Computed values

GFN1-xTB (tight binding) gives MoSeS [P3̄m1] (remark: doubtful: it relaxed to a cell whose proportions differ from the given one's by over 8%) a cell volume of 227.9 Å³ and a number of atoms in the cell of 12.